Computed values

cubic LiInRh4O8 [F-43m] by r2SCAN meta-GGA (remark: signs depend on the cell's orientation) -> Pockels tensor component r41 -1.47 pm/V
orthorhombic Sc2SiAs [Cmcm] by r2SCAN meta-GGA -> 4p orbital population per As atom (occupied states) 4.1, occupied As 4p band centre relative to E_F -2.86 eV
tetragonal Ti2NiIr9 [P4/mmm] by r2SCAN meta-GGA -> DOS at E_F with SOC 0.86 per eV per atom, SOC-corrected cohesive energy 6.44 eV atom⁻¹
tetragonal Ag2InAlTe4 [I-4], indium-site tin (Sn_In) by r2SCAN+rVV10 with HSE06 band edges -> emission FWHM at 300 K for hole capture in charge state 0 0.25 eV
atokite (Pd3Sn), palladium-site bismuth (Bi_Pd), 1 of 24 replaced by AM05 -> calculated energy of the lowest unoccupied state relative to the highest occupied state 0.000 eV
orthorhombic LaRuSi2 [Cmcm], lattice parameters set to LaFeSi2 values by DFT (PBEsol) -> DOS near E_F (about ±0.2 eV) 0.557 states/eV per atom
monoclinic RbCuZrTe3 [P2_1/m] by r2SCAN+rVV10 -> splitting between the lowest and next conduction bands at the conduction band minimum 0.33 eV, minimum energy spacing between the highest and second-highest valence bands near the band edge 0.10 eV, m_h* along the lightest direction 0.19 m_e, m_h* along the heaviest direction 9.08 m_e, energy separation between the VBM and the opposite-spin valence band edge 0.00 eV, energy separation between the highest and second-highest valence bands at the VBM k-point 0.23 eV
tetragonal NbZn2Al [P4/mmm] by r2SCAN meta-GGA -> shear modulus G 93 GPa, elastic modulus 227 GPa
(102)-oriented tetragonal CuHg2AlS4 surface [I-4] by r2SCAN meta-GGA -> specific surface energy 0.44 J m⁻²
monoclinic TbErI6 [C2] by r2SCAN+rVV10 (remark: 4f levels left out) -> E_above_hull 3 meV per atom, crystal density 5.36 g cm⁻³, formation energy per atom including spin-orbit coupling -1.587 eV atom⁻¹
Cr3Si-type V3Pt by r2SCAN meta-GGA -> net magnetic moment μ 0.00 μ_B/atom
L10 PdZn by r2SCAN meta-GGA -> net magnetic moment μ 0.00 μ_B/atom
Hg4TeSe2S [I-42m], Se 3d core level, reference: 2H-NbSe2, in space group 194 by r2SCAN meta-GGA -> Fermi-level-referenced binding energy (BE) 53.37 eV, core-level shift (CLS) 0.27 eV, ΔBE (initial-state contribution) 0.31 eV, relaxation contribution to the binding energy shift -0.04 eV
cubic BaZrO3, strained +3% in shear between [110] and [001] by rigid-ion Morse (force field) -> energy difference ΔE with respect to the unstrained lattice 3.438 meV per atom, σ_shear 2.486 GPa
tetragonal ZrCo2B2 [I4/mmm] by r2SCAN meta-GGA -> principal component of the electric field gradient at the zirconium site -7.26 ×10²¹ V/m², (V_xx − V_yy)/V_zz at the Zr site 0.00, magnitude of the Zr quadrupole coupling constant 30.9 MHz, highest Zr NQR frequency 9.27 MHz, principal component of the electric field gradient at the cobalt site 0.80 ×10²¹ V/m², (V_xx − V_yy)/V_zz at the Co site 0.00
monoclinic Ge7S2Te5 [Cm], tellurium-site bismuth (Bi_Te) (site 3 of 5), 1 of 15 replaced by r2SCAN+rVV10 -> substitution energy 1.09 eV